## ordered Hf₀.₅Ti₀.₅Al (P4/mmm, No. 123)
PET-MAD-S 1.6 (machine-learned potential) results
lowest zone-centre optic mode frequency (negative when imaginary): 204.0 cm⁻¹

## CaSn₂Br₆ (R3̄m, No. 166), lattice fixed to that of CaPb₂Br₆
r2SCAN+rVV10 results
lowest zone-centre optic mode frequency (negative when imaginary): 14.19 cm⁻¹

## In2Al5As6Sb (R3m), -1.5% biaxial strain in the (0001) plane
DFT-PBEsol results
lowest zone-centre optic mode frequency (negative when imaginary): 24.17 cm⁻¹

## CaCuPtSi₂ (I4̄m2, No. 119), ε_biax = +2.4% in the (001) plane
DFT (r2SCAN) results
lowest zone-centre optic mode frequency (negative when imaginary): 72.18 cm⁻¹

## SnC2O4 (C2/c)
rVV10 results
lowest zone-centre optic mode frequency (negative when imaginary): 69.92 cm⁻¹

## HfMnAu4 (C2/m)
DFT-PBEsol results
lowest zone-centre optic mode frequency (negative when imaginary): 67.90 cm⁻¹

## ordered Sr₀.₇₅Ba₀.₂₅O (Pm3̄m, No. 221)
DFT-PBEsol results
lowest zone-centre optic mode frequency (negative when imaginary): 77.76 cm⁻¹
mean κ_lat (T = 300 K): 3.518 W/mK
average lattice thermal conductivity of the isotopically pure crystal at 300 K: 3.522 W/mK

## Hf₄TiS₆Se₄ (P3m1, No. 156), -1% uniaxial deformation along [11̄00]
r2SCAN+D3(BJ) results
lowest zone-centre optic mode frequency (negative when imaginary): 12.96 cm⁻¹

## Cs4AgI3 (Cmmm)
DFT-PBEsol results
lowest zone-centre optic mode frequency (negative when imaginary): 17.97 cm⁻¹
relative permittivity εr (electronic contribution, averaged over directions): 3.229
long-wavelength refractive index n∞ averaged over polarisation directions: 1.797

## Hf₂PtS₆ (P3̄m1, No. 164), -1% uniaxial deformation along [112̄0]
rVV10 results
lowest zone-centre optic mode frequency (negative when imaginary): 21.73 cm⁻¹

## MgCd₃Zn₂Se₆ (P3m1, No. 156), ε_biax = +1.6% in the (112̄0) plane
DFT-PBEsol results
lowest zone-centre optic mode frequency (negative when imaginary): 22.52 cm⁻¹

## CsAuHgS2 (Cmme)
DFT-PBEsol results
lowest zone-centre optic mode frequency (negative when imaginary): 21.03 cm⁻¹
relative permittivity εr (electronic contribution, averaged over directions): 6.014
long-wavelength refractive index n∞ averaged over polarisation directions: 2.452

## Ta2MnRu (P4/mmm)
MACE-MPA-0 (machine-learned potential) results
lowest zone-centre optic mode frequency (negative when imaginary): 91.28 cm⁻¹

## MgZn4SSe4 (I-4m2), -2% uniaxial strain along [001]
SevenNet-l3i5 (machine-learned potential) results
lowest zone-centre optic mode frequency (negative when imaginary): 44.48 cm⁻¹

## VInO₂ (R3̄m, No. 166)
DFT-PBEsol results
lowest zone-centre optic mode frequency (negative when imaginary): 51.90 cm⁻¹

## Ba₂Ag₂SeTeH₂ (P4mm, No. 99), lattice fixed to that of Ba₂Ag₂SeTeF₂
PET-MAD-S 1.6+D3(BJ) (machine-learned potential) results
lowest zone-centre optic mode frequency (negative when imaginary): 51.86 cm⁻¹

## Au₂HgGeTe₄ (I4̄2m, No. 121)
DFT (r2SCAN) results
lowest zone-centre optic mode frequency (negative when imaginary): 10.01 cm⁻¹

## ω-Ti, -2.4% uniaxial deformation along [11̄00]
GFN1-xTB (tight binding) results
lowest zone-centre optic mode frequency (negative when imaginary): -54.43 cm⁻¹

## Hg₂PoTe (P4/mmm, No. 123), +1% uniaxial deformation along [110]
DFT (LDA) results
lowest zone-centre optic mode frequency (negative when imaginary): 18.45 cm⁻¹

## Ti2CuAg3 (P-6m2), -1.5% biaxial strain in the (11-20) plane
SevenNet-l3i5 (machine-learned potential) results
lowest zone-centre optic mode frequency (negative when imaginary): -48.31 cm⁻¹

## Cu₅Al₂Si (I4/mmm, No. 139)
MACE-MPA-0 (machine-learned potential) results
lowest zone-centre optic mode frequency (negative when imaginary): 100.6 cm⁻¹

## SrThI₆ (R3̄, No. 148)
hybrid DFT (HSE06) results
lowest zone-centre optic mode frequency (negative when imaginary): 27.62 cm⁻¹

## NaSbSe₂ (R3̄m, No. 166), ε_biax = +0.75% in the (112̄0) plane
Hartree-Fock results
lowest zone-centre optic mode frequency (negative when imaginary): -153.1 cm⁻¹

## Sn3Ge2 (Imm2), at 0.5 GPa
DFT (r2SCAN) results
lowest zone-centre optic mode frequency (negative when imaginary): 38.22 cm⁻¹